DFT results

1. HP-LaPdSn: PBEsol+DMFT maximum dynamically screened moment of a d shell in the paramagnetic state 0.011 μB, highest instantaneous on-site magnetic moment of the d electrons 0.739 μB, quasiparticle mass enhancement 1.006
2. trigonal GeSb$_4$Se$_7$ (P-3m1), under +3% shear between [1-100] and [0001]: HISS calculated lowest direct bandgap 0.484 eV
3. tetragonal TiAgCo$_2$ (P4/mmm): PBEsol formation energy from the elements -0.05 eV per atom
4. trigonal BaLaAg$_2$Sn$_2$ (P-3m1): PBEsol wavenumber of the lowest-lying optical phonon at the Brillouin zone centre (negative if imaginary) 34.98 1/cm, phonon-induced electrical resistivity parallel to the basal plane at 300 K 36.55 micro-ohm cm, c-axis electron-phonon resistivity at 300 K 94.32 micro-ohm cm, total EPC strength λ 0.291, 300 K electron mean free path 9.364 nm
5. Y3IrI3 (P21/m): r2SCAN+rVV10 formation energy from the elements -1.31 eV per atom
6. orthorhombic Ca$_4$Au$_4$Sb$_3$As (Imm2): PET-OMat-S (machine-learned potential) wavenumber of the lowest-lying optical phonon at the Brillouin zone centre (negative if imaginary) -43.35 1/cm
7. Li6Si2O7 (P-421m): r²SCAN 11 component of the elastic stiffness tensor in Voigt notation 174 GPa, 12 component of the elastic stiffness tensor in Voigt notation 76.1 GPa, 13 component of the elastic stiffness tensor in Voigt notation 46.3 GPa, 33 component of the elastic stiffness tensor in Voigt notation 127 GPa, 44 component of the elastic stiffness tensor in Voigt notation 58.1 GPa, 66 component of the elastic stiffness tensor in Voigt notation 94.8 GPa
8. PbF$_2$ (110) on a RbBr (110) substrate: r2SCAN+rVV10 W$_{sep}$ 0.30 J/m², minimum interfacial distance 2.74 Å, interface dipole barrier -0.07 eV
9. ZnAu3GaSe4 (P2/m): r2SCAN+rVV10 density ρ 8.22 g/cc, signed distance to the hull of all other phases (positive above) 58 meV atom⁻¹, energy of cohesion 3.35 eV per atom, density of states at the Fermi level 0.08 per eV per atom
10. rhombohedral Na$_4$BeP$_2$ (R-3m): r²SCAN Be–P nearest-neighbor distance 1.98 Å, Na–P nearest-neighbor distance 2.89 Å
11. tetragonal Ba$_8$P$_4$OF$_2$ (I4/mmm): r2SCAN+rVV10 calculated minimum direct band gap 0.77 eV
12. Ba3OSeS (P21/m): r2SCAN+rVV10 Pugh ratio (K/G) 1.61, v$_l$ 3.21 km/s, transverse acoustic velocity 1.87 km/s, Debye sound velocity v$_D$ 2.07 km/s, θ$_D$ 191 K, minimum lattice thermal conductivity 0.37 W/mK
13. tetragonal ZrCr$_5$Ga$_2$ (P-4m2): r²SCAN wavenumber of the lowest-lying optical phonon at the Brillouin zone centre (negative if imaginary) 126.1 1/cm
14. monoclinic Sr$_2$Zn(BO$_3$)$_2$ (C2/m): r²SCAN low-frequency dielectric constant 11.8
15. thortveitite (Sc$_2$Si$_2$O$_7$) (C2/m), Pr-on-Sc substitution ($\mathrm{Pr_{Sc}}$): r2SCAN with HSE06 band edges ZPL position for electron capture by a center of charge +1 5.32 eV, relaxation energy for electron capture in charge state +1 1.46 eV, ⟨ħω⟩ (e⁻ capture, initial q = +1) 70 meV, lower bound on the Huang–Rhys factor S for electron capture in charge state +1 20.9, configuration-coordinate crossing-point barrier for electron capture by the +1 charge state 2.55 eV, photoluminescence peak energy for radiative recombination of a conduction-band electron with the defect in charge state +1 3.86 eV
16. tetragonal Ag$_2$MgSnS$_4$ (P-42m), mobile holes (h⁺): HSE06+SOC thermopower S with 1e+18 carriers/cm³ at 900 K 770 μV/K, thermopower S with 1e+19 carriers/cm³ at 900 K 572 μV/K, thermopower S with 1e+20 carriers/cm³ at 900 K 375 μV/K, thermopower S with 1e+21 carriers/cm³ at 900 K 193 μV/K
17. orthorhombic SrHfO$_3$ (Pnma): r²SCAN magnetic moment per atom 0.00 μB/atom
18. trigonal Sr$_3$Ga$_3$Ge$_2$SbO$_{14}$ (P321): GW (G0W0 from r2SCAN) calculated energy band gap 5.95 eV
19. orthorhombic YSn$_3$ (Cmcm), at a pressure of 2 GPa: MS-B86bl V/N 25.7 A^3/atom
20. TeO2 (P-1): r²SCAN 44 component of the elastic stiffness tensor in Voigt notation 27.4 GPa, 55 component of the elastic stiffness tensor in Voigt notation 25.9 GPa, 66 component of the elastic stiffness tensor in Voigt notation 21.9 GPa, 14 component of the elastic stiffness tensor in Voigt notation 4.0 GPa, 15 component of the elastic stiffness tensor in Voigt notation 8.1 GPa, 16 component of the elastic stiffness tensor in Voigt notation -4.0 GPa
21. In$_{0.8125}$Ga$_{0.1875}$As$_{0.9375}$Sb$_{0.0625}$/GaSb heterojunction grown on GaSb(001): HSE06+SOC CBO (second layer − the first layer) 0.860 eV, VBO (first layer − the second layer) -0.450 eV, calculated band gap E$_g$ of the first layer 0.179 eV, calculated band gap E$_g$ of the second layer 0.589 eV
22. rhombohedral ZrOSe (R-3m): r2SCAN+rVV10 formation energy from the elements -2.63 eV per atom
23. SrAg2GeSeS3 (P1): r²SCAN effective mass of electrons 0.27 m0
24. monoclinic Bi$_2$YInO$_6$ (Pc), +1.2% equibiaxial strain in (001): PET-OMat-S (machine-learned potential) strain energy E$_s$ 2.374 meV atom⁻¹, average in-plane stress (tensile positive) 2.090 GPa
25. hexagonal K$_2$TiSi$_3$O$_9$ (P6$_3$/m): HSE06 calculated minimum direct band gap 5.18 eV, calculated E$_g$ (with SOC) 5.18 eV
26. BaWO$_4$ (112) on a Bi$_2$Se$_3$ (0001) substrate: r2SCAN+rVV10 W$_{sep}$ 0.410 J/m², minimum interfacial distance 2.29 Å, interface dipole barrier -0.403 eV
27. monoclinic AgHg$_2$GaSeS$_3$ (Cm): r²SCAN mean Se–neighbor distance (4 nearest neighbors) 2.603 Å, mean S–neighbor distance (4 nearest neighbors) 2.501 Å
28. melt-quenched amorphous 45.7La$_2$O$_3$–26.7Al$_2$O$_3$–27.6TiO$_2$ (mol%): r2SCAN+rVV10 (remark: a learned potential made the glass) density ρ 5.11 g/cc
29. tetragonal La$_2$AgAl$_7$ (P-4m2): r²SCAN ħω_p 2.33 eV, root-mean-square Fermi velocity 4.08 ×10⁵ m/s, bulk resistivity × electron mean free path 40.5 ×10⁻¹⁶ Ω m², min. plasma freq. 2.06 eV, maximum plasma frequency 2.45 eV, ρλ along the most favorable axis 36.7 ×10⁻¹⁶ Ω m²
30. orthorhombic RbZnNpTe$_3$ (Cmcm): r2SCAN+rVV10 magnitude of C$_Q$(Zn) 9.39 MHz, maximum zinc nuclear quadrupole resonance (NQR) frequency 2.70 MHz
31. monoclinic MoPo$_2$O$_7$ (P2$_1$/c): HSE06 calculated energy band gap 3.77 eV
32. SrIrIn3 (Pnma): r²SCAN density of states at the Fermi energy 0.52 per eV per atom